DFT results

compound  symmetry  expt.  functional  remark  bulk over shear modulus  longitudinal sound speed [km/s]  transverse sound speed [km/s]  mean sound speed [km/s]  Debye temperature [K]  minimum lattice thermal conductivity [W/(m K)]
RhPtSn4  P4/mmm  -  r2SCAN meta-GGA  metallic, and in good metals electrons carry most of the heat  3.00  4.03  1.94  2.18  232  0.56
Rb3TcH8  I-42m  -  r2SCAN meta-GGA  -  2.09  3.43  1.86  2.07  251  0.66
Zr2NbMn9  R-3m  -  r2SCAN meta-GGA  metallic, and in good metals electrons carry most of the heat  1.23  5.05  3.15  3.47  414  1.0
LaCo3CuC  P6/mmm  -  r2SCAN meta-GGA  metallic, and in good metals electrons carry most of the heat  2.01  5.44  2.97  3.32  424  1.2
PtSn2  Pnnm  -  r2SCAN meta-GGA  metallic, and in good metals electrons carry most of the heat  3.36  3.47  1.60  1.80  187  0.45
HfVPt6  P4/mmm  -  r2SCAN meta-GGA  metallic, and in good metals electrons carry most of the heat  2.26  4.59  2.42  2.71  323  0.84
MgFe2O5  Cmcm  -  r2SCAN+U  -  2.06  7.41  4.02  4.49  601  1.7
Ta3V4Sn  P4/mmm  -  r2SCAN meta-GGA  metallic, and in good metals electrons carry most of the heat  2.26  4.94  2.61  2.91  342  0.88
Sc3Zr3In2  Pmmm  -  r2SCAN meta-GGA  metallic, and in good metals electrons carry most of the heat  1.67  4.90  2.82  3.14  330  0.73
SnS2  Fd-3m  -  r2SCAN meta-GGA  -  1.49  4.45  2.65  2.93  304  0.66
WCrMn2Fe2Al2  P-4m2  -  r2SCAN meta-GGA  metallic, and in good metals electrons carry most of the heat  2.07  5.08  2.75  3.07  383  1.0
Ta2Se3  C2/m  -  r2SCAN+rVV10  metallic, and in good metals electrons carry most of the heat  1.64  3.25  1.89  2.09  222  0.49
GaTe  R-3m  GaTe (monoclinic, C2/m): Debye temperature = 158 K  r2SCAN+rVV10  -  1.51  3.03  1.80  1.99  190  0.38
LaMn4Si2  P42/mnm  -  r2SCAN meta-GGA  metallic, and in good metals electrons carry most of the heat  1.26  5.40  3.36  3.70  425  1.0
Ti3Ni2Pd2As4  Pm  -  r2SCAN meta-GGA  metallic, and in good metals electrons carry most of the heat  2.31  5.52  2.89  3.24  385  1.0
SrCuNb2O6F  I-4m2  -  r2SCAN meta-GGA  -  2.23  5.60  2.97  3.32  417  1.1
CuAu6Al  I4/mmm  -  r2SCAN meta-GGA  metallic, and in good metals electrons carry most of the heat  5.45  3.41  1.31  1.49  174  0.52
Ba6Bi2PN  P2_1/c  -  r2SCAN+rVV10  -  2.22  3.09  1.64  1.83  162  0.31
Sc2Mg2Ru  I4/mmm  -  r2SCAN meta-GGA  metallic, and in good metals electrons carry most of the heat  1.70  5.48  3.15  3.50  379  0.87
Ir2Al3  P-3m1  -  r2SCAN meta-GGA  metallic, and in good metals electrons carry most of the heat  2.44  5.37  2.77  3.10  370  0.98
Sc2ZrNbN4  P2/m  -  r2SCAN meta-GGA  metallic, and in good metals electrons carry most of the heat  1.49  8.88  5.29  5.85  777  2.2
LaIr3AuB  P6/mmm  -  r2SCAN meta-GGA  metallic, and in good metals electrons carry most of the heat  2.70  4.40  2.19  2.46  288  0.75
CaFe2O(BO3)2  R32  -  r2SCAN+U  -  3.72  6.54  2.91  3.28  403  1.2
NbPd9Sn2  P4/mmm  -  r2SCAN meta-GGA  metallic, and in good metals electrons carry most of the heat  2.59  4.89  2.47  2.77  328  0.87
Zr4ZnSn  P4/mcc  -  r2SCAN meta-GGA  metallic, and in good metals electrons carry most of the heat  2.14  4.97  2.67  2.98  319  0.74
C4H14F6N2O6P2U2  P21/c  -  r2SCAN+rVV10  -  2.29  4.19  2.20  2.46  345  1.1
Bi3B5O12  Pnma  -  r2SCAN+rVV10  -  2.08  4.47  2.42  2.70  355  1.0
Sc4GeTe2Se  P2/m  -  r2SCAN meta-GGA  metallic, and in good metals electrons carry most of the heat  1.54  5.12  3.02  3.34  350  0.77
Na3TiCl6  P2_1/c  -  r2SCAN+U  -  2.10  4.16  2.25  2.51  262  0.60
Zr2TaMn  P4mm  -  r2SCAN meta-GGA  metallic, and in good metals electrons carry most of the heat  2.44  4.67  2.40  2.69  304  0.76
La5P4F  I4  -  r2SCAN+rVV10  metallic, and in good metals electrons carry most of the heat  1.59  4.73  2.77  3.07  308  0.65
Mg2FeRh4Ge  P4/mmm  -  r2SCAN meta-GGA  metallic, and in good metals electrons carry most of the heat  1.94  5.85  3.23  3.60  446  1.2